First-principles data

| Formula | Space group | Case | Method | Result |
|---|---|---|---|---|
| potassium copper sulfide KCu4S3 | P4/mmm | (102) surface plane, Cu-terminated, with Cu and S beneath | DFT-r2SCAN | vacuum work function 4.65 eV |
| AsS2Sb2 | C2/m | - | HSE06 + spin-orbit coupling | intrinsic Seebeck coefficient at 300 K with DOS scattering 45 uV/K; intrinsic Seebeck coefficient at 600 K with DOS scattering 41 uV/K; intrinsic Seebeck coefficient at 900 K with DOS scattering 28 uV/K |